Simulation summary

rhombohedral InBiSe2 [R-3m, No. 166] was studied in DFT-PBEsol, where its unit-cell volume (hexagonal axes) equals 328.7 Å³ and its number of formula units Z equals 3.
Within r²SCAN+U, α-KMo2O13P3 is found to have a unit-cell volume of 1085 Å³ and a number of atoms in the cell of 76.
Within DFT-PBE, orthorhombic Co2Pt3Fe [Pmmm, No. 47] is found to have a unit-cell volume (Z = 2) of 164.0 Å³.
Within CHGNet 0.3.0 (machine-learned potential), cubic VCa3O4 [Pm-3m, No. 221] is found to have a unit-cell volume (Z = 1) of 106.9 Å³ and a volume per atom of 13.37 Å³.
Within DFT-r2SCAN, monoclinic Ti6CN [C2/m, No. 12] is found to have a unit-cell volume of 227.7 Å³ and a number of formula units Z of 2.
Within N12, tetragonal IrPdLaGe2 [I-4m2, No. 119] is found to have a unit-cell volume of 184.2 Å³, a number of atoms in the cell of 10 and a volume per atom of 18.42 Å³.
Within rVV10, monoclinic BiSb5Se6Te3 [Cm, No. 8] is found to have a unit-cell volume of 911.3 Å³ and a number of atoms in the cell of 30.
PbSnO3 [Pnma] was studied in DFT-PBEsol, where its unit-cell volume equals 270.1 Å³ and its number of formula units Z equals 4.
Within DFT (LDA), cubic NiCuP [F-43m, No. 216] is found to have a unit-cell volume (Z = 4) of 143.7 Å³ and a volume per atom of 11.97 Å³.
tetragonal Pt5Mo3 [P4/mmm, No. 123] was studied in r²SCAN+rVV10, where its unit-cell volume (Z = 1) equals 120.4 Å³.
Within PET-MAD-S 1.6 (machine-learned potential), rhombohedral LiSbS2 [R3m, No. 160] is found to have a unit-cell volume (hexagonal axes) of 299.4 Å³ and a number of atoms in the cell of 12.
orthorhombic LiGeH3O3 [Pna21, No. 33] was studied in PBE+D3(BJ), where its unit-cell volume (32 atoms) equals 321.1 Å³ and its volume per atom equals 10.03 Å³.